Calculated properties

At the r2SCAN+rVV10 level, CsNaHgCl4 (P21/m) shows a unit cell volume of 425.7 Å³, a number of formula units Z of 2 and a volume per atom of 30.41 Å³. At the DFT-LDA level, In<sub>3</sub>GaS<sub>4</sub> (I-42m) shows a conventional cell volume of 359.9 Å³ and a number of formula units Z of 2. At the HSEsol level, defect chalcopyrite MgGa<sub>2</sub>Se<sub>4</sub> shows a conventional cell volume of 347.9 Å³ and a number of atoms in the cell of 14. At the PET-OMat-S (machine-learned potential) level, InS (I4/mcm) shows a volume of the unit cell (Z = 8) of 421.3 Å³ and a volume per atom of 26.33 Å³. At the r2SCAN meta-GGA level, Th<sub>2</sub>Se<sub>3</sub> (Pnma) shows a cell volume (20 atoms) of 535.2 Å³. According to DFT (PBEsol), Mo3Co2Ni (P-6m2) has a cell volume V of 76.99 Å³ and a number of formula units Z of 1. According to r2SCAN+U+rVV10, CuFeI<sub>2</sub>Cl<sub>2</sub> (P1) has a unit cell volume of 178.6 Å³, a number of atoms in the cell of 6 and a volume per atom of 29.77 Å³. According to r2SCAN meta-GGA, Y<sub>2</sub>Zn<sub>2</sub>Te (R-3m) has a cell volume V (hexagonal axes) of 363.4 Å³ and a number of formula units Z of 3. According to PET-OMat-S (machine-learned potential), W<sub>4</sub>Mo<sub>4</sub>Cr (Fmmm) has a cell volume of 560.0 Å³ and a number of formula units Z of 4. According to HSE06+D3, Mo2Te3Se (P3m1) has a unit-cell volume of 130.9 Å³ and a number of formula units Z of 1. At the PET-OMat-S (machine-learned potential) level, LiFeO<sub>3</sub> (Pnna) (remark: not the ground state) shows a unit cell volume (20 atoms) of 193.3 Å³. According to HSE06 hybrid DFT, NaZnSH (R-3m) has a unit cell volume (hexagonal axes, Z = 6) of 404.5 Å³.